Computed values

## Y2Ir2Sn in Immm
r2SCAN results
energy above hull: 22 meV/atom
cohesive energy: 6.04 eV/atom
states at Fermi level: 0.58 per eV per atom
unenhanced Sommerfeld coefficient: 6.80 mJ/(mol K²)
density: 10.52 g/cm³
formation energy with spin-orbit coupling: -0.876 eV/atom

## BeHgS2 in R3m
PET-OMAD-S (machine-learned potential) results
entropy at 298.15 K: 119.40 J/(mol K)

## Hf4Sb3 in No. 220
r2SCAN results
energy above hull: 67 meV/atom
cohesive energy: 5.24 eV/atom
states at Fermi level: 0.65 per eV per atom
unenhanced Sommerfeld coefficient: 10.71 mJ/(mol K²)
density: 11.46 g/cm³
formation energy with spin-orbit coupling: -0.522 eV/atom

## Zn3Ga3Sn in No. 194
r2SCAN results
energy above hull: 129 meV/atom
cohesive energy: 2.18 eV/atom
states at Fermi level: 0.33 per eV per atom
unenhanced Sommerfeld coefficient: 5.46 mJ/(mol K²)
density: 6.74 g/cm³
formation energy with spin-orbit coupling: 0.130 eV/atom

## CaAg3O(PO4)3 in No. 11
r2SCAN results
energy above hull: 102 meV/atom
cohesive energy: 4.52 eV/atom
states at Fermi level: 0.15 per eV per atom
unenhanced Sommerfeld coefficient: 7.0 mJ/(mol K²)
density: 4.32 g/cm³

## Fe2BP3O12 in No. 176
r²SCAN+U results
isochoric heat capacity (50 K): 36 J/(mol K)
isochoric heat capacity (100 K): 104 J/(mol K)
isochoric heat capacity (200 K): 209 J/(mol K)
isochoric heat capacity (298 K): 277 J/(mol K)
isochoric heat capacity (600 K): 378 J/(mol K)
isochoric heat capacity (1000 K): 419 J/(mol K)

## LaFeGe3 in No. 107
r2SCAN results
energy above hull: 32 meV/atom
cohesive energy: 4.49 eV/atom
states at Fermi level: 0.32 per eV per atom
unenhanced Sommerfeld coefficient: 3.80 mJ/(mol K²)
density: 7.13 g/cm³

## Rh2ZrSn in No. 139
r2SCAN results
energy above hull: 4 meV/atom
cohesive energy: 5.79 eV/atom
states at Fermi level: 0.33 per eV per atom
unenhanced Sommerfeld coefficient: 3.16 mJ/(mol K²)
density: 10.2 g/cm³
formation energy with spin-orbit coupling: -0.834 eV/atom

## TiCo4Cu in No. 216, on the lattice of TiCo4Pt
PBEsol+DMFT results
electronic heat capacity coefficient γ: 76.50 mJ/(mol K²)

## ZnCoSnO4 in No. 74
r²SCAN+U results
isochoric heat capacity (50 K): 18.2 J/(mol K)
isochoric heat capacity (100 K): 53.2 J/(mol K)
isochoric heat capacity (200 K): 107.8 J/(mol K)
isochoric heat capacity (298 K): 135.8 J/(mol K)
isochoric heat capacity (600 K): 163.1 J/(mol K)
isochoric heat capacity (1000 K): 170.1 J/(mol K)

## CaNi2H2 in No. 139, double counting: fixed, bands: pbesol, kelvin: 600
PBEsol+DMFT at 600 K with a fixed double counting results
magnetic ions' share of the states at the poorer edge of the gap by DMFT, taken as 0 if there is no gap or a wide band sets it: 0.00 %
electronic heat capacity coefficient by DMFT: 24.5 mJ/(mol K²)

## HfCuZn2 in No. 216
r2SCAN results
energy above hull: 69 meV/atom
cohesive energy: 3.48 eV/atom
states at Fermi level: 0.30 per eV per atom
unenhanced Sommerfeld coefficient: 2.88 mJ/(mol K²)
density: 10.38 g/cm³
formation energy with spin-orbit coupling: -0.175 eV/atom

## NiCu2Sb4 in No. 12
PBEsol+DMFT results
remark: doubtful: the cells may differ in a second way, such as a distortion that only some of them made, so their differences needn't come from the stated change
electronic heat capacity coefficient γ: 8.064 mJ/(mol K²)

## Ti3SnC in No. 221, double counting: fixed, bands: pbesol, kelvin: 600
PBEsol+DMFT at 600 K with a fixed double counting results
magnetic ions' share of the states at the poorer edge of the gap by DMFT, taken as 0 if there is no gap or a wide band sets it: 0.00 %
electronic heat capacity coefficient by DMFT: 13.5 mJ/(mol K²)

## Ca2AlGe2 in No. 12
r2SCAN results
energy above hull: 50 meV/atom
cohesive energy: 3.71 eV/atom
states at Fermi level: 0.15 per eV per atom
unenhanced Sommerfeld coefficient: 1.75 mJ/(mol K²)
density: 3.64 g/cm³

## PdPt6Ge in Fmmm
r2SCAN results
energy above hull: 73 meV/atom
cohesive energy: 5.37 eV/atom
states at Fermi level: 1.17 per eV per atom
unenhanced Sommerfeld coefficient: 22.08 mJ/(mol K²)
density: 18.41 g/cm³
formation energy with spin-orbit coupling: -0.101 eV/atom

## MgNiPdO4 in No. 74
r²SCAN+U results
isochoric heat capacity (50 K): 10.5 J/(mol K)
isochoric heat capacity (100 K): 39.9 J/(mol K)
isochoric heat capacity (200 K): 96.6 J/(mol K)
isochoric heat capacity (298 K): 128.8 J/(mol K)
isochoric heat capacity (600 K): 161.0 J/(mol K)
isochoric heat capacity (1000 K): 169.4 J/(mol K)

## Sc4Ni3Ru in No. 123
r2SCAN results
energy above hull: 6 meV/atom
cohesive energy: 5.07 eV/atom
states at Fermi level: 0.60 per eV per atom
unenhanced Sommerfeld coefficient: 11.36 mJ/(mol K²)
density: 6.01 g/cm³

## Fe(AsF3)2(AsF6)2 in P21/c
r²SCAN+U+rVV10 results
vibrational entropy (50 K): 87 J/(mol K)
vibrational entropy (100 K): 209 J/(mol K)
vibrational entropy (200 K): 419 J/(mol K)
vibrational entropy (298 K): 584 J/(mol K)
vibrational entropy (600 K): 934 J/(mol K)
vibrational entropy (1000 K): 1214 J/(mol K)

## VMnB4 in P6/mmm
r2SCAN results
energy above hull: 24 meV/atom
cohesive energy: 5.99 eV/atom
states at Fermi level: 0.30 per eV per atom
unenhanced Sommerfeld coefficient: 4.20 mJ/(mol K²)
density: 5.31 g/cm³

## HfZr3Sn2C2 in P3m1
r2SCAN results
energy above hull: 4 meV/atom
cohesive energy: 6.52 eV/atom
states at Fermi level: 0.39 per eV per atom
unenhanced Sommerfeld coefficient: 7.28 mJ/(mol K²)
density: 8.28 g/cm³
formation energy with spin-orbit coupling: -0.869 eV/atom

## Pt5Ga3 with aluminum occupying 4 out of 9 gallium sites
r2SCAN results
volume change on forming from the elements: -9.19 %
heat of formation: -0.7537 eV/atom
energy above competing phases: 0.0116 eV/atom

## Mg13In3 in Amm2
r2SCAN results
energy above hull: 37 meV/atom
cohesive energy: 1.89 eV/atom
states at Fermi level: 0.34 per eV per atom
unenhanced Sommerfeld coefficient: 13.0 mJ/(mol K²)
density: 3.02 g/cm³

## Ni3B2 in No. 12
PBEsol+DMFT results
electronic heat capacity coefficient γ: 4.465 mJ/(mol K²)